Calculated properties

## stannite-type copper cadmium tin selenide
HSEsol results
calculated band gap: 0.65 eV
lab value: band gap = 0.9 eV

## Na2(NH3)H2 in Cm
HSE results
calculated band gap: 4.25 eV

## Rb2KLaCl6 in P21/c
HSE results
calculated band gap: 6.88 eV

## CuAl3P2Se2 in P-4m2
HSEsol results
calculated band gap: 1.86 eV

## Cu2AuTaTe4 in P-42m
HSE results
calculated band gap: 1.52 eV

## Hf2NbC3 in P-3m1
WC results
calculated band gap: 0.00 eV

## BaAgN in C2/c
GGA-PBEsol results
calculated band gap: 0.27 eV

## NbCO4 in R-3
r2SCAN+rVV10 results
calculated band gap: 2.72 eV